First-principles data

[GGA-PBE] cubic KCdF3 (space group Pm-3m): cell volume = 89.39 Å³, number of atoms in the cell = 5
[PET-OMAD-S (machine-learned potential)] Ba3PbSe4 (space group Pm-3m): conventional cell volume (8 atoms) = 269.6 Å³
[r²SCAN] Ag3ClF3 (space group P-1): cell volume V = 238.1 Å³, number of atoms in the cell = 14
[HSE06+D3] Al4GeSb2Te (space group I-42m): cell volume V (Z = 2) = 431.0 Å³
[GGA-PBEsol] Sr2Ti2AsSbOF2 (space group I4mm): cell volume (Z = 2) = 326.7 Å³
[GGA-PBEsol] VCrSi2 (space group P21): conventional cell volume (Z = 2) = 98.65 Å³, volume per atom = 12.33 Å³
[r²SCAN] GdRh2B2C (space group I4/mmm): volume of the unit cell = 148.3 Å³, number of atoms in the cell = 12
[r²SCAN+rVV10] Al3SnGeSb3 (space group R3m): cell volume (hexagonal axes, 24 atoms) = 698.6 Å³
[MACE-MPA-0 (machine-learned potential)] ErCu2As2 (space group P-3m1): unit cell volume = 92.38 Å³, number of atoms in the cell = 5
[GGA-PBEsol] AlSb (space group P4/mmm): unit cell volume (Z = 1) = 43.53 Å³
[HSEsol] YAu2 (space group I4/mmm): conventional cell volume = 121.2 Å³, number of formula units Z = 2
[r²SCANh] BaSr3Zr4O12 (space group P4/mmm): volume of the unit cell = 286.4 Å³, number of atoms in the cell = 20
[r²SCAN+rVV10] Ag2Ta2Se5 (space group P21/c): cell volume = 1601 Å³, number of formula units Z = 8
[GGA-PBEsol] BaSr8MgLa2 (space group Imm2): unit cell volume (24 atoms) = 1092 Å³, volume per atom = 45.51 Å³
[MACE-MPA-0 (machine-learned potential)] MgCd5O6 (space group P3m1): conventional cell volume = 195.3 Å³, number of formula units Z = 1
[r²SCAN] Ca3Ag2Ge4 (space group C2/m): cell volume = 398.7 Å³, number of formula units Z = 2, volume per atom = 22.15 Å³